First-principles data

Crystal	Symmetry	Functional	Result
rhombohedral RbLa₄Sb₃S₂	R3m, rhombohedral	r²SCAN+rVV10	conventional cell volume (hexagonal axes) 1002 Å³; number of formula units Z 3; volume per atom 33.40 Å³
tetragonal Sr₂Pd₃AuBi₄	P4̄m2, tetragonal	HISS	conventional cell volume (Z = 1) 258.5 Å³